Pd2PtAg2Au2 (#12)
functional: DFT-r2SCAN
11 component of the elastic stiffness tensor in Voigt notation: 225 GPa
12 component of the elastic stiffness tensor in Voigt notation: 135 GPa
13 component of the elastic stiffness tensor in Voigt notation: 118 GPa
22 component of the elastic stiffness tensor in Voigt notation: 197 GPa
23 component of the elastic stiffness tensor in Voigt notation: 139 GPa
33 component of the elastic stiffness tensor in Voigt notation: 227 GPa